Calculated properties

Within GGA-PBEsol, CaReF6 (space group R-3) (+2% biaxial strain in the (11-20) plane, other dimensions held) (remark: without LO-TO splitting) is found to have a highest zone-center phonon of 644 cm⁻¹.
MgFe<sub>3</sub>Cr<sub>8</sub>O<sub>16</sub> (space group P-4m2, no. 115) (600 K) was studied in r2SCAN+U, where its lattice thermal conductivity equals 8.4 W/(m K), its isotopically pure lattice thermal conductivity equals 8.4 W/(m K), its lattice thermal conductivity in 100 nm grains equals 5.0 W/(m K), its lattice thermal diffusivity equals 2.3 mm²/s, its isochoric heat capacity equals 3.61 MJ/(m³ K) and its heat capacity weighted anharmonic linewidth percent of frequency equals 1.8.
Within r²SCAN, the TiCoAl<sub>2</sub>(11-20) surface (space group R3m, no. 160) (film 7.1 angstroms in thickness) is found to have a density of states within about 0.2 eV of the Fermi level of 0.800 states/eV per atom.
Mn<sub>2</sub>C (space group Pnnm, no. 58) was studied in r²SCAN, where its shear modulus equals 81 GPa.
RhSnF<sub>6</sub> (space group P-1, no. 2) was studied in r²SCAN, where its elastic constant (C45) equals -1.5 GPa, its elastic constant (C46) equals 7.7 GPa and its elastic constant (C56) equals 19.4 GPa.
TiPd<sub>2</sub>Bi (space group P4/mmm, no. 123) was studied in r²SCAN, where its mean Bader basin volume (Ti) equals 10.3 Å³, its mean Bader basin volume (Pd) equals 19.9 Å³ and its mean Bader basin volume (Bi) equals 23.4 Å³.
Within r²SCAN, AgRhS<sub>2</sub> (space group R-3m, no. 166) is found to have an electron density of states mass of 1.1 m_e, an effective density of conduction states at 300 K of 2.8e+19 per cm³, a distance to the next conduction band of 1.91 eV, a hole mass of 1.3 m_e, a hole density of states mass of 5.7 m_e and an effective density of valence states at 300 K of 3.4e+20 per cm³.
Within WC, Mg2SSe (space group P-4m2) is found to have a calculated band gap of 2.70 eV.
Ba3GeO5 (space group P-43m) was studied in r²SCAN, where its volume equals 19.2 Å³ per atom.
MnFeRu2Ga2 (space group P-3m1) was studied in r²SCAN (remark: the magnetic order is undecided), where its largest atomic moment equals 3.52 μB, its magnetisation equals 0.00 T, its size of the spin polarisation at Fermi level equals 0.00 % and its lead of parallel spins over the best other order equals -79 meV per magnetic atom.
Within r²SCAN, the Sr<sub>2</sub>AuAl<sub>7</sub>(112) surface (space group P4mm, no. 99) (2 Al termination above Sr<sub>2</sub>Al<sub>4</sub>) is found to have a work function of 3.90 eV.
SrSe<sub>2</sub>O<sub>5</sub> (space group P-1, no. 2) (300 K) was studied in r²SCAN, where its frequency below which heat is carried (50%) equals 35 cm-1 and its frequency below which heat is carried (90%) equals 113 cm-1.
Within r2SCAN+rVV10, NbTe4Br (space group C2/c) is found to have a volume of 30.7 Å³ per atom.
Within r²SCAN, AgFeCr<sub>4</sub>Se<sub>8</sub> (space group F-43m, no. 216) is found to have an electrons per atom (filled shells, Se 4p) of 4.7 and a band centre from the valence band top (filled shells, Se 4p) of -3.14 eV.
Within DFT-LDA, Ga2SbBi (space group P-4m2) is found to have a volume of 29.0 Å³ per atom.
YCoH<sub>6</sub> (space group R-3m, no. 166) was studied in PET-OMat-S (machine-learned potential), where its lowest optical phonon at the zone centre (negative if imaginary) equals 63.17 cm⁻¹.
Cs4AgBr3 (space group Cmmm) was studied in HSE, where its calculated least direct gap equals 2.73 eV and its calculated band gap with spin-orbit coupling equals 2.60 eV.
Within HSE, Mn<sub>2</sub>CdSi (space group P4/mmm, no. 123) (remark: doubtful) is found to have a lowest optical phonon at the zone centre (negative if imaginary) of 85.11 cm⁻¹.
Within r2SCAN with HSE06 band edges, Fe on Cd's site in CdBe2Se3 (space group Fdd2) (in the growth that favours it most) is found to have a formation energy with Fermi level at valence band top (charge +1) of -0.50 eV, a formation energy with Fermi level at valence band top (charge 0) of 0.21 eV and a formation energy with Fermi level at valence band top (charge -1) of 2.73 eV.
Ga<sub>3</sub>Rh<sub>5</sub>O<sub>12</sub> (space group R3, no. 146) was studied in r²SCAN, where its bulk modulus equals 240 GPa.
MgCu$_{2}$SiTe$_{4}$ (space group I$\bar{4}$2m, no. 121) was studied in r²SCAN, where its refractive indices for light polarised (across c) equals 2.980 and its refractive indices for light polarised (along c) equals 3.156.
SrLa<sub>8</sub>Co<sub>4</sub> (space group I4/m, no. 87) was studied in r²SCAN, where its mean Bader charge (Sr) equals 0.58 e, its mean Bader charge (La) equals 0.73 e and its mean Bader charge (Co) equals -1.60 e.
the ordered GeSe<sub>1.5</sub>S<sub>0.5</sub>(20-1) surface (space group Cm, no. 8) (Se termination above Se and 2 Ge, from the bulk band edges) was studied in HSE, where its surface ionization energy equals 6.40 eV.
ZnYPd<sub>2</sub> (space group P4/mmm, no. 123) was studied in TM, where its volume equals 17.3 Å³ per atom.